With r2SCAN+rVV10, we obtain for vanadium(IV) telluride (C2/m, monoclinic) (remark: has imaginary modes) a wavenumber of the most imaginary phonon mode of -97 cm^-1 and a high-frequency edge of the phonon DOS of 278 cm^-1. Calculations on Ca₂ZnSi (P2₁/m, monoclinic) with r²SCAN yield a real part of the relative permittivity at 633 nm of -2.5 and an absorptive part ε2 of the complex permittivity for 633 nm light of 18. Calculations on MnCo₃As₄ (P2/m, monoclinic) with r²SCAN yield a volume magnetization μ0M of 0.57 T and a Fermi-level spin polarization of 17 %. With r²SCAN, we obtain for the amorphous SiO₂/HfO₂ interface modified by an oxide layer of 75 at.% La and 25 at.% Ba on a cation basis (remark: a learned potential made the glass) a threshold voltage shift ΔVth of -0.888 V, a thickness increase of 2.96 angstrom and an energy per cation relative to the crystalline oxide of -0.771 eV. With r²SCAN, we obtain for Co2Si-type Pd₂Sn (remark: metallic, and in good metals electrons carry most of the heat) an electronic thermal conductivity κe at 300 K estimated using the Wiedemann-Franz law of 38 W m-1 K-1, a B/G of 6.51, a longitudinal wave velocity of 3.98 km s⁻¹, a speed of sound (transverse waves) of 1.42 km s⁻¹, an average sound speed v_avg of 1.61 km s⁻¹, a Debye temp. of 187 K and a κL,min of 0.58 W m-1 K-1. Calculations on Ba₂Ca₂Sb₂S (I4/mmm, tetragonal) with HSE06 with spin–orbit coupling yield a σ/τ (undoped, 600 K) of 0.00074 ×10¹⁸ per Ω m s and a σ/τ (undoped, 900 K) of 0.023 ×10¹⁸ per Ω m s. With r2SCAN+rVV10, we obtain for silver hexafluoroaluminate (C2/m, monoclinic) an E_form of -2.30 eV/atom. Calculations on GeSi₁₃ (Cm, monoclinic) with LDA yield a hole eff. mass (directional harmonic avg.) of 0.211 m0. Calculations on Y₄CS₂ (110) (Cmmm, orthorhombic) (2 Y termination above CS) with r²SCAN yield a work function Φ of 3.89 eV. With HSE, we obtain for Mn₆InGaC₂ (Fm3̄m, cubic) an E_form of -0.03 eV/atom. With HSE, we obtain for Mn3WO6 (R-3) an electronic dielectric constant of 4.75, a RI of 2.18, a double refraction of 0.021, a R (below Eg) of 0.138 and an electronic polarizability of 15.8 Å³ per formula unit. With r2SCAN with HSE06 band edges, we obtain for Cd on Hg's site in Hg2CdZnS4 (I-42m) (in the growth that favours it most) a charge-state +2 formation energy (EF at the VB maximum) of 0.40 eV and a charge-state 0 formation energy (EF at the VB maximum) of -0.06 eV. Calculations on Sc₂Zn₂Ga (C2/m, monoclinic) with r²SCAN yield a magnetic moment per atom of 0.04 Bohr magnetons per atom. With r2SCAN+rVV10, we obtain for C10H10Ag3N3O12S2 (Pc) a ΔE(VB1–VB2) of 0.00 eV. Calculations on zirconium(IV) bromide (P2/c, monoclinic) with HSE yield a calculated minimum vertical gap between the valence and conduction bands of 3.83 eV and a calculated fundamental gap including spin–orbit effects of 3.72 eV. Calculations on N_{O} in anatase titanium(IV) oxide (I4₁/amd, tetragonal) (at the allowed chemical potentials that minimize its formation energy) with r2SCAN with HSE06 band edges (remark: further charges may be stable) yield a charge-state +3 formation energy (EF at the VB maximum) of -2.99 eV, a charge-state +2 formation energy (EF at the VB maximum) of -1.20 eV, a charge-state 0 formation energy (EF at the VB maximum) of 2.52 eV and a charge-state -1 formation energy (EF at the VB maximum) of 4.18 eV. With r²SCAN, we obtain for LaPd₂PtSi (I4mm, tetragonal) an Im ε_inter at ħω = 3 eV of 14 and an Im ε_inter at ħω = 5 eV of 7.3. With r2SCAN+U, we obtain for CrTa₂O₅N (Pmn2₁, orthorhombic) a Cr 3d electron count per atom (filled states) of 4.1, a VBM-referenced center of mass of the occupied Cr 3d partial DOS of -2.29 eV, a Ta 5d electron count per atom (filled states) of 2.3, a VBM-referenced center of mass of the occupied Ta 5d partial DOS of -4.42 eV, an O 2p electron count per atom (filled states) of 4.9 and a VBM-referenced center of mass of the occupied O 2p partial DOS of -3.63 eV. With r²SCAN, we obtain for MgZr₂Rh₅B₂ (P4/mbm, tetragonal) a plasma frequency of 3.44 eV, a Fermi velocity vF (rms) of 4.47 ×10⁵ m/s, a ρ0 × λ of 21.2 ×10⁻¹⁶ Ω m², a minimum plasma energy ħω_p of 0.96 eV, a highest plasma frequency ωp in any direction of 5.79 eV and a resistivity scaling figure of merit ρλ for the best axis of 7.55 ×10⁻¹⁶ Ω m². With GGA-PBEsol, we obtain for ordered AlP₀.₆As₀.₄ (I4̄m2, tetragonal) (remark: doubtful) an electron effective mass m* of 0.36 m0. With r²SCAN, we obtain for La₁₇Al₄Si₉N₃₃ (F4̄3m, cubic) an electric field gradient Vzz at Al of 1.02 ×10²¹ V/m², an electric field gradient asymmetry η at the aluminum nucleus of 0.00, a size of the Al NMR quadrupolar coupling CQ of 3.61 MHz and a maximum aluminum nuclear quadrupole resonance (NQR) frequency of 1.08 MHz. Calculations on TlSe-type KInS₂ with HSE yield a calculated electronic band gap of 3.24 eV. With r2SCAN+U, we obtain for Ba2Pr2Co4O11 (P2/m) a maximum sphere-projected spin moment ms without 4f moments of 2.61 Bohr magnetons. With GGA-PBEsol, we obtain for PbBiVO5 (P-1) (-1.5% uniaxial strain along [001], other dimensions held) a lowest optical phonon frequency at Γ (imaginary shown as negative) of 43.13 cm^-1, a mean electronic dielectric constant ε∞ of 5.450 and a directionally averaged long-wavelength refractive index of 2.335.